{"compound": "CsCr(SeO4)2", "space_group": "P-3", "method": "r2SCAN + spin-orbit coupling", "MAE [meV per magnetic atom]": 0.027}
{"compound": "Ni6GaGe", "space_group": "P4/mmm", "method": "r2SCAN + spin-orbit coupling", "MAE [meV per magnetic atom]": 0.00, "net spin magnetization [T]": 0.17}
{"compound": "Mg3Ni8In", "space_group": "R3m", "method": "r2SCAN + spin-orbit coupling", "MAE [meV per magnetic atom]": 0.0001, "net spin magnetization [T]": 0.18}